DFT results

crystal	symmetry	case	theory	remark	result
bcc Cs(110)/hexagonal InN(11-20) stack	-	-	r2SCAN+rVV10 with HSE06 band edges	this method failed a lab check: a barrier's change between two metals on one substrate	Schottky barrier Φ_n -0.97 eV; Schottky barrier Φ_p 1.65 eV
O3SZn4	I-42m	-	B3LYP	-	calculated band gap 2.65 eV
Sc6As2S	C2/m	(010) surface, 3.7 Å film	BEEF-vdW	doubtful: it includes the strain energy of another functional's geometry	γ_surf 1.26 J/m^2
AgIn2PSe2	I-4m2	Se monovacancy (VSe)	r2SCAN+rVV10 with HSE06 band edges	-	(0/1-) level relative to the valence band maximum 0.84 eV; (0/1-) level's depth below the conduction band minimum 0.02 eV
BaIn2Pt2	I4/mmm	under 3 GPa	DFT-r2SCAN	-	lowest zone-centre optic mode frequency (negative when imaginary) 75.41 cm-1
barite-type CaO4S	Pnma	-	DFT-r2SCAN	-	V_zz at the Ca nucleus -2.94 ×10²¹ V/m²; Ca quadrupolar asymmetry parameter η_Q 0.52; Ca NQCC (absolute value) 2.90 MHz; highest ν_NQR(Ca) 0.604 MHz; V_zz at the S nucleus -0.39 ×10²¹ V/m²; S quadrupolar asymmetry parameter η_Q 0.24
B5GeSi	C2	-	the Wannier-Mott model (on r2SCAN's masses and permittivity)	by the Wannier-Mott model	calculated binding energy of the exciton associated with the optical gap 0.07 eV
La2Cu2Cd	Immm	-	PBEsol+SOC	-	calculated band gap 0.00 eV